DFT results

r2SCAN predicts that FeGa (Pm-3m) (remark: doubtful) has a unit cell volume of 25.33 Å³, a number of formula units Z of 1 and a volume per atom of 12.67 Å³.

PBEsol predicts that Os<sub>4</sub>Si<sub>3</sub>Ge (R3, No. 146) has a unit cell volume (hexagonal axes, 24 atoms) of 327.6 Å³.